First-principles data

At the r2SCAN level, MgCuSi in P4/nmm shows a states at the Fermi level of 0.28 per eV per atom.

According to MACE-MPA-0 (machine-learned potential), Sc3C2 in P-3m1 (at 15 gigapascals) (remark: doubtful: it relaxed to a cell whose proportions differ from the given one's by over 8%; without LO-TO splitting) has a highest zone-center phonon of 577 cm⁻¹.

According to LDA, the (0001) facet of Mn in P63/mmc (9.9 Å thick) has a surface energy of 3.18 J/m².

According to HSE06, a random substitutional alloy of Bi1.5Sb0.5S3 in Pnma has a calculated band gap of 1.94 eV.

According to PET-OMAD-S (machine-learned potential), Pd2Cu in P63/mmc has a volume of 13.6 Å³ per atom.

At the r2SCAN level, Hf2Rh2Au in P4/mbm shows a permittivity at 633 nm (ε1) of 1.7 and a permittivity at 633 nm (ε2) of 17.

At the r2SCAN with HSE06 band edges level, Ag on a Si(111) substrate shows an electron barrier of 0.670 eV and a hole barrier of 0.449 eV. Experiment gives Ag on Si a Schottky barrier for electrons of 0.78 eV (single crystal, (111) face, 298 K, flat-band, (1x1) interface structure, n-type 1.7e15 cm-3, capacitance-voltage) and a Schottky barrier for holes of 0.54 eV (single crystal, (111) face, p-type, substrate heated during metal deposition, I-V).

At the r2SCAN level, wurtzite-derived Mg2PN3 (+0.5% [001] uniaxial strain) shows a longest distance from P to its first shell of neighbours of 1.698 Å and a mean transverse strain of -0.132 %.

At the r2SCAN level, Mg2Pd3Hg in Cmmm shows a mean Bader basin volume (Mg) of 5.6 Å³, a mean Bader basin volume (Pd) of 22.0 Å³ and a mean Bader basin volume (Hg) of 20.2 Å³.

At the r2SCAN level, Sr2PtGa7 in P-4m2 shows a width of hyperbolic range of 0.00 eV and a mean interband ε2 from 800 to 2500 nm of 30.

At the r2SCAN level, ZrMn5Ga7 in Imm2 shows an electrons per atom (filled shells, Ga 4p) of 2.3 and a band centre from the Fermi level (filled shells, Ga 4p) of -3.76 eV.

At the r2SCAN+rVV10 with HSE06 band edges level, 4H SiC(11-20) deposited on hexagonal CdSe(11-20) shows a valence offset (film less substrate) of -0.452 eV and a conduction offset (film less substrate) of 1.23 eV.

According to r2SCAN+U, Rb2MnF6 in P63mc has a mean spins with what they induce (Mn) of 3 μB.

At the r2SCAN level, SrInPuO6 in P-31c shows an effective density of valence states at 300 K of 3.1e+20 per cm³, a distance to the next valence band of its spin of 0.01 eV and a distance to the valence top of the other spin of 0.04 eV.

According to r2SCAN, CaYIn2 in Fm-3m has an interband ε2 (0.5 eV) of 21, an interband ε2 (0.75 eV) of 20, an interband ε2 (1 eV) of 17, an interband ε2 (1.25 eV) of 18, an interband ε2 (1.5 eV) of 19 and an interband ε2 (2 eV) of 29.

According to HSE06, the (10-1) surface of TiVO4 in P21/c (ending in 2 O over TiV, from the bulk band edges) has a surface electron affinity of 5.87 eV.

According to r2SCAN with HSE06 band edges, the W_i defect in wurtzite GaN (remark: further charges may be stable) has a zero phonon line (electron capture at charge +3) of 1.71 eV and an emission width at 300 K (electron capture at charge +3) of 0.54 eV.

At the r2SCAN+rVV10 level, P-3m1 PdTe2(0001) on Fm-3m Rb2TeCl6(111) (remark: this method failed a lab check: work of separation) shows a work of separation of 0.239 J/m².

At the r2SCAN+rVV10 level, PbZnO2 in Pmn21 shows a volume of 15.8 Å³ per atom.

According to r2SCAN+rVV10, BaIn2P2 in P2/m has an electron density of states mass of 0.27 m_e, an effective density of conduction states at 300 K of 3.5e+18 per cm³, a distance to the next conduction band of 0.04 eV, a hole mass of 0.45 m_e, a hole density of states mass of 0.61 m_e and an effective density of valence states at 300 K of 1.2e+19 per cm³.

At the r2SCAN level, Sr2Rh3 in Cmce shows an absorption of a small sphere in water (400 to 700 nm) of 15 μm²/μm³ and an absorption of a small sphere in water (700 to 1350 nm) of 4.1 μm²/μm³.

According to HSE06, the Sc 2p3/2 core level of Sc2RuIn in P4/mmm has a binding energy from the Fermi level of 398.53 eV.

At the r2SCAN level, the XPS O 1s signal of BaFe2(PO4)2 in P1 (reference: IrO2, in space group 136) shows a binding energy from the valence band top of 531.84 eV, a binding energy shift of 1.84 eV, an initial state part of the shift of -0.52 eV and a screening part of the shift of 2.35 eV.

According to PBEsol, rock-salt BaO in Fm-3m has a highest phonon at Γ with LO-TO splitting of 394 cm⁻¹ and a LO phonon at Γ of 394 cm⁻¹. As measured, it has a zone-centre LO phonon of 440 cm⁻¹.

At the LDA level, W2Mo2SiGe7 in I4mm shows a density of states within about 0.4 eV of the Fermi level of 0.252 states/eV per atom.

At the r2SCAN with HSE06 band edges level, La on Al's site in YAG (Y3Al5O12) in Ia-3d (site 16a at 0 0 0) (remark: further charges may be stable) shows an emission width at 300 K (electron capture at charge +1) of 0.78 eV.

At the r2SCAN level, MgTi3Co4 in R-3m shows a magnetisation of 0.22 T and a spin polarisation at Fermi level of 88 %.

At the r2SCAN level, CrIr in Pmma shows a magnetic moment of 0.00 μB per atom.

At the r2SCAN level, K2SrGeO4 in I-4 shows an electrons per atom (filled shells, K 3p) of 6.0, a band centre from the valence band top (filled shells, K 3p) of -12.19 eV, an electrons per atom (filled shells, Ge 4s) of 0.5, a band centre from the valence band top (filled shells, Ge 4s) of -5.58 eV, an electrons per atom (filled shells, Ge 4p) of 1.0 and a band centre from the valence band top (filled shells, Ge 4p) of -2.77 eV.

At the r2SCAN level, the (31-2) surface of Zr4N5 in C2/m (remark: on (31−2), next to N and Zr) shows a barrier to splitting gaseous H2 in r2SCAN of 0.293 eV, a barrier to splitting adsorbed H2 in r2SCAN of 0.43 eV, a transition-state energy for splitting H2 in r2SCAN of 0.29 eV and an energy of H2's fragments side by side in r2SCAN of -0.07 eV.

According to r2SCAN, Pd2P in Pnma has a states at the Fermi level per eV per atom of its element (Pd 4d) of 0.34 and a states at the Fermi level per eV per atom of its element (P 3p) of 0.48.

At the r2SCAN level, HfCrAl6 in P4/mmm shows a sizes of spin moments (with spin-orbit coupling, Cr) of 3.00 μB and a net spin moment (with spin-orbit coupling) of 2.93 μB per formula unit.